First-principles data

| Compound | Symmetry | Case | Method | Remark | Result | experiment |
|---|---|---|---|---|---|---|
| BaCa(CO₃)₂ | P321 | n-type conduction | HSE06 + spin-orbit coupling | - | Seebeck coefficient S at T = 300 K and doping concentration 1e+18 cm⁻³ -494 uV/K; Seebeck coefficient S at T = 300 K and doping concentration 1e+19 cm⁻³ -298 uV/K; Seebeck coefficient S at T = 300 K and doping concentration 1e+20 cm⁻³ -124 uV/K; Seebeck coefficient S at T = 300 K and doping concentration 1e+21 cm⁻³ -27 uV/K | - |
| Y₂FeAuC | P4/mmm | - | r2SCAN meta-GGA | - | colour parameter L* 76; CIE a* -2; b* value 3; chroma C* 3 | - |
| Cu₃V₂O₈ | P2₁/c | at 300 kelvin | r2SCAN meta-GGA | - | cubic anharmonicity of the forces at classical thermal amplitudes as a percentage of the harmonic term 16; Γ_4ph as a percentage of Γ_total for heat-carrying phonons 11; coherences' conductivity κC as a percentage of total lattice thermal conductivity 8 | - |
| Na₂Pb₃S₄ | C2/m | - | r2SCAN+rVV10 | - | E_form -0.83 eV atom⁻¹ | - |
| Rb₂NaBr₃ | C2/c | - | r2SCAN+rVV10 | - | hull distance 39 meV/atom; cohesive energy per atom 3.09 eV atom⁻¹; D_calc 3.40 g/cc | - |
| TiNb₁₀ | C2/m | - | r2SCAN meta-GGA | - | imaginary part of the dielectric constant due to interband transitions at 0.5 eV 105; imaginary part of the dielectric constant due to interband transitions at 0.75 eV 29; imaginary part of the dielectric constant due to interband transitions at 1 eV 18; imaginary part of the dielectric constant due to interband transitions at 1.25 eV 17; imaginary part of the dielectric constant due to interband transitions at 1.5 eV 15; imaginary part of the dielectric constant due to interband transitions at 2 eV 16 | - |
| FeH₂I₅ | P2₁/m | - | r2SCAN+U+rVV10 | - | hull distance 94 meV/atom; D_calc 4.04 g/cc; formation energy per atom including spin-orbit coupling -0.058 eV atom⁻¹ | - |
| BiCu₃SnS₄ | Cm | - | r2SCAN+rVV10 | - | D_calc 5.14 g/cc; decomposition energy (negative if stable) 175 meV/atom; cohesive energy per atom 3.63 eV atom⁻¹ | - |
| Fe₅Co₂ | C2/m | - | r2SCAN meta-GGA | - | second-order elastic constant C11 283 GPa; second-order elastic constant C12 155 GPa; second-order elastic constant C13 118 GPa; second-order elastic constant C22 293 GPa; second-order elastic constant C23 148 GPa; second-order elastic constant C33 312 GPa | - |
| CdSnSTe | Pmm2 | - | HSE06 hybrid DFT | - | lowest q = 0 optical phonon frequency ν_opt (minus sign if imaginary) -58.27 cm-1 | - |
| LuCu2O4 | I41/a | - | r2SCAN meta-GGA | - | average frequency weighted by the Lu partial VDOS 129 cm-1; average frequency weighted by the Cu partial VDOS 255 cm-1; average frequency weighted by the O partial VDOS 452 cm-1 | - |
| SbS₂ | C2/m | - | r2SCAN+rVV10 | - | theoretical energy band gap of an isolated layer 1.70 eV; theoretical minimum vertical band gap of the free-standing layer 2.29 eV; theoretical energy gap of an isolated layer including spin–orbit effects 1.65 eV | - |
| MnGa₂I₄Br₄ | C2/m | - | r2SCAN+U+rVV10 | - | antiferromagnetic transition temperature 1.9 K; T_MFA 2.6 K; TCW -2.3 K; width of the magnon spectrum 0.28 meV; maximum spin wave speed c_max 0.20 km s⁻¹; minimum spin-wave velocity 0.15 km s⁻¹ | - |
| Ca₂Ge | Fm-3m | substitutional carbon on the germanium site, in the growth regime where the defect forms most readily | r2SCAN with HSE06 band edges | - | formation energy (EF = Eg/2) 2.04 eV | - |
| ZnZrSe₂S | P-3m1 | - | r2SCAN meta-GGA | - | E_form -1.27 eV atom⁻¹ | - |
| NbO₂ | I4₁/a | - | r2SCAN meta-GGA | - | second-order elastic constant C11 307 GPa; second-order elastic constant C12 192 GPa; second-order elastic constant C13 169 GPa; second-order elastic constant C33 399 GPa; second-order elastic constant C44 95.4 GPa; second-order elastic constant C66 105 GPa | - |
| PbSnSeTe | R3m | - | DFT (PBEsol) | - | bulk modulus B0 50 GPa | - |
| TiTa (001) | P4/nmm | 6.4 Å slab | DFT-LDA | doubtful: it includes the strain energy of another functional's geometry | surface energy 1.76 J/m^2 | - |
| HfZrO4 | Pc | Sr on Hf's site next to Sr on Hf's site, an ordered alloy | HSE06 hybrid DFT | Sr_Hf–Sr_Hf(-4) can rearrange into a lower defect | binding energy of the complex (energy cost of separating the pair) for EF at midgap -0.70 eV; binding energy of the complex (energy cost of separating the pair) for EF at the CBM -0.70 eV | - |
| PbSe | P6₃/mmc | - | r2SCAN+rVV10 | - | hull distance 158 meV/atom; cohesive energy per atom 3.41 eV atom⁻¹; D_calc 6.72 g/cc; formation energy per atom including spin-orbit coupling -0.414 eV atom⁻¹ | PbSe (Fm-3m): cohesive energy = 2.71 eV per atom (heats of formation), formation enthalpy = -24.6 kcal/mol (298 K); PbSe (clausthalite, Fm-3m): density = 8.1 g/cm³ (288 K) |
| Lu3U2O10 | C2/m | - | r2SCAN+U | - | theoretical energy gap 0.37 eV | - |
| SrCaTc2O8 | I-4 | - | r2SCAN meta-GGA | - | net magnetization 0.00 μ_B/atom | - |
| La₂Ni₄IrSb₃ | P-4m2 | 193Ir Mössbauer parameters | r2SCAN meta-GGA | - | δIS (Ir, rel. to Ir metal) 0.44 mm/s | - |
| Pb₄Mg₂S₃Se₃ | C2/m | - | WC | - | hole conductivity effective mass (directional harmonic mean) 0.241 mₑ | - |
| hexagonal GaN (11-20) deposited on rhombohedral Ga₂O₃ (01-12) | - | - | r2SCAN+rVV10 | - | ideal work of separation 3.05 J/m^2; minimum distance across the interface d_min 1.91 Å; interface dipole -0.0561 eV | - |
| Ca2Au3In | Imm2 | - | r2SCAN meta-GGA | - | unscreened intraband plasma energy 4.83 eV; smallest principal Drude plasma energy ħω_p 4.29 eV; lowest plasmon frequency 9.47 eV; plasmonic figure of merit −ε′/ε″ at 633 nm 0.79; solar absorptance of an opaque sample 34 %; luminous transmittance T_lum for a 10 nm thin film 49 % | - |
| a-Al₀.₅₆Hf₀.₄₄O₁.₀₅N₀.₄₅ | - | - | r2SCAN meta-GGA | a learned potential made the glass | static relative permittivity εr 15.842 | - |
| AgAuTe | C2/m | electrons | r2SCAN + spin-orbit coupling | The undoped crystal's own electrons and holes change the coefficient by 10 μV/K or more up to 10²⁰ per cm³ at 300 K, up to 10²⁰ at 600 K and up to 10²¹ at 900 K, and the second set's often at heavier doping and lower temperature too. Those values, of which some even have their sign reversed, hang on the overlap, and on giving electrons and holes the same relaxation time. r2SCAN can close a real gap. HSE06 gives these bands no gap | Seebeck coefficient S at T = 900 K and doping concentration 1e+18 cm⁻³ 19 uV/K; Seebeck coefficient S at T = 900 K and doping concentration 1e+19 cm⁻³ 19 uV/K; Seebeck coefficient S at T = 900 K and doping concentration 1e+20 cm⁻³ 16 uV/K; Seebeck coefficient S at T = 900 K and doping concentration 1e+21 cm⁻³ -16 uV/K | - |
| Cs3Pb4Cl12 | Im-3 | - | r2SCAN+rVV10 | - | Pb–Cl nearest-neighbor distance 2.79 Å; Cs–Cl nearest-neighbor distance 3.64 Å | - |
| CaZn₂TeO₆ | R3 | - | r2SCAN meta-GGA | - | shear modulus G 56.0 GPa; Young's modulus (Y) 148 GPa; lateral contraction ratio ν 0.32; D_calc 5.55 g/cc; bulk modulus under hydrostatic loading 135 GPa; universal elastic anisotropy (AU) 0.65 | - |
| Sr₈Ir₂In | C2/m | - | r2SCAN meta-GGA | - | indium electric field gradient (Vzz) -4.08 ×10²¹ V/m²; indium electric field gradient (EFG) asymmetry parameter 0.09; In quadrupolar coupling constant CQ (absolute value) 76.2 MHz; frequency of the uppermost In NQR line 12.7 MHz | - |
| Ti₃ON | R3c | - | r2SCAN meta-GGA | - | E_form -1.95 eV atom⁻¹ | - |